Calculations on AgCoCr₄Se₈ (space group F4̄3m) with r²SCAN (remark: without LO-TO splitting) yield a top optical phonon of 277 cm-1. Calculations on AgCo4NiGa2 (space group R-3m) with SevenNet-l3i5 (machine-learned potential) (remark: without LO-TO splitting) yield a top optical phonon of 246 cm-1. With r²SCAN, we obtain for Pt₅SnP (space group P4/mmm) (remark: without LO-TO splitting) a top optical phonon of 345 cm-1. With PET-OMat-S (machine-learned potential), we obtain for Mg₈In (space group I4/mmm) (remark: without LO-TO splitting) a top optical phonon of 217 cm-1. With PBEsol+U, we obtain for SrV4O9 (space group P4/n) (remark: without LO-TO splitting) a top optical phonon of 1020 cm-1. With r²SCAN, we obtain for SrCo₂Pb₂ (space group I4/mmm) (remark: without LO-TO splitting) a top optical phonon of 215 cm-1. With GGA-PBEsol, we obtain for AuAlS₂ (space group C2/c) (remark: without LO-TO splitting) a top optical phonon of 452 cm-1. With r²SCAN, we obtain for Cr₂In (space group I4/mmm) (remark: without LO-TO splitting) a top optical phonon of 352 cm-1. With r2SCAN+U+rVV10, we obtain for monoclinic FeC₂O₄·2H₂O (remark: without LO-TO splitting) a top optical phonon of 3435 cm-1. With GGA-PBEsol, we obtain for Sr₅LaMg₂Ag₄ (space group I4/mmm) (remark: without LO-TO splitting) a top optical phonon of 168 cm-1. With HSE06, we obtain for SrIn₂P₂ (space group R3̄m) (remark: without LO-TO splitting) a top optical phonon of 281 cm-1. With r²SCAN, we obtain for Cu₃InC (space group Pm3̄m) (constrained to the Ni₃InC lattice) (remark: without LO-TO splitting) a top optical phonon of 687 cm-1. With r²SCAN, we obtain for ScZr₄In (space group Cmmm) (remark: without LO-TO splitting) a top optical phonon of 202 cm-1. With r²SCAN, we obtain for Be₂Hg₂ZnS₅ (space group I4̄m2) (-2.4% axial strain in the [110] direction) (remark: without LO-TO splitting) a top optical phonon of 577 cm-1. Calculations on Mg₂ZrN₂ (space group P3̄m1) (-2% axial strain in the [0001] direction) with PET-OMat-S (machine-learned potential) (remark: without LO-TO splitting) yield a top optical phonon of 472 cm-1. Calculations on ScSbTe3 (space group Pnma) with r2SCAN+rVV10 (remark: without LO-TO splitting) yield a top optical phonon of 255 cm-1.